Bi2TiMoO8 (C2) by HSE06 → cell volume 313.7 Å³, number of atoms in the cell 24, volume per atom 13.07 Å³
MnNiP (P-62m) by PBE → cell volume 102.8 Å³, number of formula units Z 3
rock-salt ZrN (Fm-3m) by PBEsol → cell volume 94.32 Å³, number of formula units Z 4
Ti15SiO32 (I-4m2) by r2SCAN+U → cell volume 1084 Å³, number of atoms in the cell 96
AgC2N3 (Pnma) by r2SCAN → cell volume 349.3 Å³, number of atoms in the cell 24, volume per atom 14.55 Å³
KLi6UO6 (R-3m) by r2SCAN+U → cell volume (hexagonal axes) 459.9 Å³, number of formula units Z 3
TiP-type ZrAs (P63/mmc) by HSE06 → cell volume 161.5 Å³, number of formula units Z 4
FeNi4 (Immm) by MEAM (force field) → cell volume (10 atoms) 111.9 Å³, volume per atom 11.19 Å³
SbBN2 (R3m) by PBEsol → cell volume (hexagonal axes, Z = 3) 125.6 Å³
Sr4Ag6AlGaSn8 (I-42m) by PBEsol → cell volume 983.2 Å³, number of atoms in the cell 40, volume per atom 24.58 Å³
NbSiO4 (Cmmm) by PBE → cell volume 118.6 Å³, number of atoms in the cell 12, volume per atom 9.882 Å³
ordered In0.5Ga0.5As0.5Sb0.5 (Pmm2) by r2SCAN → cell volume (4 atoms) 114.8 Å³